{"formula": "Sc6O5", "sg": "C2/m", "xc": "r2SCAN+rVV10", "elongation of the equilibrium crystal habit": 1.02, "flatness of the Wulff construction": 1.001, "Wulff area ratio A_{hkl}/A_total for the dominant form [%]": 43, "mean specific surface energy of the Wulff polyhedron [J/m2]": 1.37, "formation energy at a particle size of 5 nm [eV atom⁻¹]": -2.779, "Wadell sphericity of the Wulff polyhedron": 0.89}
{"formula": "wurtzite GaN", "sg": "P63mc", "case": "In on Ga's site next to Li on Ga's site", "xc": "r²SCAN", "lowest energy found relative to the nearest-neighbour configuration for defects 4.5 Å apart in charge state -2 [eV]": -0.05}
{"formula": "Ca2AuGa2", "sg": "C2/m", "xc": "r²SCAN", "product of resistivity and electron mean free path along the least favourable axis [×10⁻¹⁶ Ω m²]": 35.3}
{"formula": "MgAu8In2", "sg": "Immm", "xc": "r²SCAN", "interband ε_2 at 0.5 eV": 126, "interband ε_2 at 0.75 eV": 62, "interband ε_2 at 1 eV": 34, "interband ε_2 at 1.25 eV": 19, "interband ε_2 at 1.5 eV": 13, "interband ε_2 at 2 eV": 9.0}
{"formula": "alpha-Si3N4", "sg": "P31c", "case": "O on N's site, site 6c at 0.0 0.69 0.04", "xc": "r2SCAN with HSE06 band edges", "emission FWHM at 300 K for hole capture in charge state -1 [eV]": 0.83}
{"formula": "Ga4AlP4As", "sg": "I-4m2", "xc": "PET-OMAD-S (machine-learned potential)", "wavenumber of the lowest-lying optical phonon at the Brillouin zone centre (negative if imaginary) [cm⁻¹]": 67.12}
{"formula": "RbLiGeF6", "sg": "P312", "xc": "PBEsol+D3", "effective mass of electrons [m0]": 0.79}
{"formula": "BaZrN2", "sg": "P4/nmm", "xc": "r²SCAN", "absolute value of the nuclear quadrupole coupling constant of zirconium [MHz]": 13.5, "Zr NQR frequency ν_NQR (highest line) [MHz]": 4.04}
{"formula": "Si3O4N2H2", "sg": "I-42d", "xc": "HSE", "calculated smallest direct band-gap energy E_g,dir [eV]": 5.80}
{"formula": "Ti2Nb2Co", "sg": "I4/mmm", "xc": "r²SCAN", "V/N [A^3/atom]": 15.9}
{"formula": "Ba2AgSb", "sg": "Fm-3m", "case": "Sn_Sb defect, under the most favorable growth conditions for the defect", "xc": "r2SCAN+rVV10 with HSE06 band edges", "formation energy with the Fermi level at midgap [eV]": 0.18}
{"formula": "Y2CI2", "sg": "R-3m", "case": "freestanding sheet, number of layers: 1", "xc": "HSE06+D3", "cleaving energy [J/m2]": 0.19}
{"formula": "Zr6SiSb2", "sg": "P-62m", "xc": "r²SCAN", "calculated E_g (with SOC) [eV]": 0.00}
{"formula": "Cu2ZnGeTe3S", "sg": "Cm", "case": "(001) surface, ending in half a plane of Cu over 2 Te and, on the other side, ending in half a plane of Cu over Te", "xc": "r2SCAN+rVV10", "surface energy averaged over both terminations [J/m2]": 0.54, "half the trace of the mean surface stress tensor (tensile positive) [N/m]": -0.1}
{"formula": "Cm2CCl2", "sg": "P-3m1", "xc": "HSE", "calculated E_gap [eV]": 0.38}
{"formula": "Hf3Co5B2", "sg": "P4/mbm", "xc": "r²SCAN", "mean Hf Bader volume [Å³]": 12.7, "mean Co Bader volume [Å³]": 13.3, "mean B Bader volume [Å³]": 8.8}
{"formula": "Li2AuTl", "sg": "F-43m", "case": "electrons", "xc": "HSE06 + SOC", "Seebeck coefficient at 600 K and a carrier concentration of 1e+18 cm⁻³ [μV K⁻¹]": 0, "Seebeck coefficient at 600 K and a carrier concentration of 1e+19 cm⁻³ [μV K⁻¹]": 0, "Seebeck coefficient at 600 K and a carrier concentration of 1e+20 cm⁻³ [μV K⁻¹]": 0, "Seebeck coefficient at 600 K and a carrier concentration of 1e+21 cm⁻³ [μV K⁻¹]": 0}
{"formula": "Zr2Ni7", "sg": "C2/m", "xc": "r²SCAN", "shear modulus [GPa]": 81, "modulus of elasticity [GPa]": 213}
{"formula": "HoMn2", "sg": "Fd-3m", "xc": "r²SCAN", "stiffness coefficient c11 [GPa]": 116, "stiffness coefficient c12 [GPa]": 28.4, "stiffness coefficient c44 [GPa]": 49.5}
{"formula": "MgAu5As", "sg": "P4/mmm", "case": "neutral V_Mg defect, 28-atom supercell, referenced to the pure elements", "xc": "GGA-PBEsol", "remark": "doubtful", "formation energy [eV]": 2.07}
{"formula": "Ca3Al2Si3O12", "sg": "Ia-3d", "xc": "HSE", "B_0 [GPa]": 168, "experimental value": "bulk modulus 166.6 GPa (grossular garnet, 300 K, isothermal, from adiabatic modulus)"}
{"formula": "Cs2W3Mo3Te3Se3", "sg": "P-6", "xc": "r2SCAN+rVV10", "enthalpy of formation [eV atom⁻¹]": -0.62}
{"formula": "ZrMoSe2Te2", "sg": "P2/m", "xc": "HSE", "remark": "doubtful: it includes the strain energy of another functional's geometry", "enthalpy of formation [eV atom⁻¹]": -0.75}
{"formula": "NbCuGa2", "sg": "P4/mmm", "xc": "r²SCAN", "interband ε_2 at 0.5 eV": 17, "interband ε_2 at 0.75 eV": 13, "interband ε_2 at 1 eV": 11, "interband ε_2 at 1.25 eV": 13, "interband ε_2 at 1.5 eV": 13, "interband ε_2 at 2 eV": 15}